First-principles data

monoclinic Ag3ReCl7 (space group Cm, No. 8) by r2SCAN+rVV10 → valence-band separation Ev1 − Ev2 within the VBM spin channel 0.01 eV
Al4(P2S6)3 (space group C2), F on S's site, site 4c at 0.08 0.02 0.76, in the growth that favours it most by r2SCAN+rVV10 with HSE06 band edges (remark: further charges may be stable) → defect formation energy at the valence band maximum (q = +1) 0.36 eV, defect formation energy at the valence band maximum (q = 0) 1.71 eV, defect formation energy at the valence band maximum (q = -1) 2.94 eV
hexagonal Ba3RhC3N3 (space group P6_3/m, No. 176) by GGA-PBEsol → heat of formation -0.6 eV atom⁻¹
tetragonal LaNiRuGe2(100) surface (space group I-4m2, No. 119), 6.1 Å slab by HSE (remark: doubtful: it includes the strain energy of another functional's geometry) → E_surf 1.6 J/m²
monoclinic nickel chloride (space group P2_1/c, No. 14) by rVV10 (remark: doubtful: it relaxed to a cell whose proportions differ from the given one's by over 8%) → Voigt–Reuss–Hill shear modulus 11.08 GPa, E_VRH 29.22 GPa, Poisson's ratio (Voigt–Reuss–Hill average) 0.319
rhombohedral PbTi(BO3)2 (space group R-3, No. 148) by HSE → heat of formation -2.5 eV atom⁻¹
AgGaTe2 (space group I-42d), temperature: 600, bands: hse06, carriers: holes, doping: 19 by perturbation theory (r2SCAN) → ε∞ used in AMSET 9.9
P63/mmc Zn(0001) on Pnma BaBr2(001) by r2SCAN+rVV10 → shortest distance across the interface 2.87 Å, interface dipole 0.47 eV
triclinic Sr2CrN3(110) surface (space group P-1, No. 2), terminated by Sr over 2 N by r²SCAN (remark: The ionisation energy lies outside the usual range, so it may be wrong) → change in distance of the outermost Sr atoms from the slab midplane on relaxation -0.14 Å
HfNbTe4 (space group P-3m1) by r2SCAN+rVV10 → mean atoms-in-molecules (AIM) charge on Hf 1.76 e, mean atoms-in-molecules (AIM) charge on Nb 1.27 e, mean atoms-in-molecules (AIM) charge on Te -0.76 e
C14H13NO3S (space group P-1) by r2SCAN+rVV10 → H–N nearest-neighbor distance 1.02 Å, C–H nearest-neighbor distance 1.08 Å, C–O nearest-neighbor distance 1.22 Å, minimum C–C interatomic distance 1.38 Å, O–S nearest-neighbor distance 1.44 Å
monoclinic LuScIn4S8 (space group C2/m, No. 12), under biaxial strain of -2% in the (010) plane by PET-OMAD-S (machine-learned potential) → volume per atom 23 Å³/atom
orthorhombic SnGeO4 (space group Cmmm, No. 65), temperature: 300 by r2SCAN+rVV10 → r2SCAN BTE lattice thermal conductivity along c at 300 K 39.33 W/mK
orthorhombic YPtAl (space group Pnma, No. 62) by r²SCAN → heat of formation -1.2 eV atom⁻¹
monoclinic At2Cl (space group C2, No. 5) by HSE → theoretical energy band gap 2.0 eV
P4/mmm NbRu(101) on I-42d AgInSe2(110) by r2SCAN+rVV10 → shortest distance across the interface 2.59 Å, interface dipole -0.32 eV
cubic BaSrAuSb (space group F-43m, No. 216) by GGA-PBEsol (remark: without LO-TO splitting) → highest phonon wavenumber at q = 0 (without LO–TO splitting) 109 cm⁻¹
monoclinic Ca5Sn4 (space group C2/m, No. 12) by r²SCAN → theoretical band gap with SOC 0.00 eV
rhombohedral LaBiO3 (space group R-3, No. 148), free holes by HSE06 with spin–orbit coupling → maximum PF/τ at 300 K 9.7 ×10¹⁰ W/(m K² s), maximum PF/τ at 600 K 15 ×10¹⁰ W/(m K² s), maximum PF/τ at 900 K 17 ×10¹⁰ W/(m K² s)
tetragonal ScGeSe (space group P4/nmm, No. 129) by r²SCAN → g(EF) 0.35 per eV per atom
hexagonal DyAgGe (space group P-62m, No. 189) by r²SCAN → dysprosium 5d density of states at the Fermi energy per eV per dysprosium atom 0.19, silver 4d density of states at the Fermi energy per eV per silver atom 0.015, germanium 4s density of states at the Fermi energy per eV per germanium atom 0.002, germanium 4p density of states at the Fermi energy per eV per germanium atom 0.071
tetragonal Ba2Ag3Ga4Sn (space group P-4m2, No. 115) by r²SCAN → shear modulus μ 24.3 GPa, elastic modulus 63.4 GPa, Poisson coefficient 0.31, ρ_calc 6.90 g cm⁻³, K 54.5 GPa, A^U 0.43
R-3c InBO3(10-14) contacted by P6_3/mmc Ti(10-10) by r2SCAN+rVV10 with HSE06 band edges (remark: this method failed a lab check: a barrier's change between two metals on one substrate) → n-SBH 0.841 eV, p-SBH 3.92 eV
monoclinic Al2NP(010) surface (space group Cm, No. 8), 6.9 Å slab by GGA-PBEsol → E_surf 1.0 J/m²
Fm-3m Xe(111)/R-3m B(10-11) stack by r2SCAN+rVV10 with HSE06 band edges → VBO (Xe − B) -3.92 eV, CBO (Xe − B) 0.999 eV
rhombohedral silver hexafluorotantalate (space group R-3, No. 148) by r2SCAN+rVV10 → magnetic moment per atom 0.0 μB per atom
MgAg3In3 (space group R-3) by r²SCAN → heat of formation -0.1 eV atom⁻¹
tetragonal MgBeSn2P4 (space group I-4, No. 82), free holes by r2SCAN with spin–orbit coupling → peak τ-scaled power factor σS²/τ at 300 K under the constraint abs(S) ≥ 100 μV K⁻¹ 14 ×10¹⁰ W/(m K² s)
monoclinic CsRbMgBr4 (space group P2_1/m, No. 11) by r2SCAN+rVV10 → mean Bader atomic volume of cesium 40.5 Å³, mean Bader atomic volume of rubidium 28.9 Å³, mean Bader atomic volume of magnesium 6.2 Å³, mean Bader atomic volume of bromine 45.0 Å³
tetragonal ThRh2Si2 (space group I4/mmm, No. 139) by r²SCAN → real part of the dielectric constant at a wavelength of 633 nm 1.1, ε2 at 633 nm 16
monoclinic La6GeSe5 (space group C2/m, No. 12) by HSE → theoretical energy band gap 0.0 eV
TiNbTaOx glass (Ti:Nb:Ta = 74:20:6) by r2SCAN+rVV10 (remark: a learned potential made the glass; this method failed its lab check; its conductivities tend to be low) → harmonic (Allen-Feldman) thermal conductivity at 600 K 1.30 W/mK